Simulation summary

monoclinic PdAgO2 (space group P2/m) was studied in MACE-MPA-0+D3(BJ) (machine-learned potential), where its unit cell volume equals 106.3 Å³ and its number of atoms in the cell equals 8. Hf2CrN3 (space group P-3m1) was studied in PBE, where its unit cell volume equals 64.48 Å³ and its number of formula units Z equals 1. Within MACE-MPA-0 (machine-learned potential), monoclinic Mg2HgO3 (space group C2/m) is found to have a unit cell volume of 279.7 Å³, a number of formula units Z of 4 and a volume per atom of 11.66 Å³. HfNiBi (space group F-43m) was studied in HSE06, where its unit cell volume (12 atoms) equals 238.2 Å³ and its volume per atom equals 19.85 Å³. Within r²SCAN+D3(BJ)-ATM, cubic YZrLi2 (space group Fm-3m) is found to have a unit cell volume of 350.9 Å³ and a number of atoms in the cell of 16. Within HSE06, orthorhombic Ba2SmInSe5 (space group Cmc21) is found to have a unit cell volume of 1108 Å³ and a number of atoms in the cell of 36. tetragonal InGa3P4 (space group P-4m2) was studied in PET-OMAD-S (machine-learned potential), where its unit cell volume equals 170.9 Å³ and its number of atoms in the cell equals 8. Within r2SCAN, rhombohedral CaPd2Ga (space group R-3m) is found to have a unit cell volume (hexagonal axes, Z = 3) of 238.3 Å³. Within r2SCAN, cubic diplatinum silicide (Pt2Si) (space group Fm-3m) is found to have a unit cell volume (12 atoms) of 184.9 Å³. trigonal AlGeO3 (space group P-31m) was studied in MS-PBEl, where its unit cell volume equals 118.5 Å³ and its number of atoms in the cell equals 10. LiCu2TaSeS3 (space group C2) was studied in PBEsol, where its unit cell volume (Z = 4) equals 725.5 Å³. Within PBEsol, orthorhombic CsSmGeSe4 (space group P212121) is found to have a unit cell volume of 860.2 Å³ and a number of formula units Z of 4.